DFT results

At the r2SCAN's bands fitted to HSE06's (with spin-orbit coupling) level, KY₂CuS₄ (No. 63) (temperature: 300, bands: hse06, carriers: holes, doping: 19) shows a band-gap energy of the bands employed, from HSE06 with spin-orbit coupling (SOC) of 2.00 eV.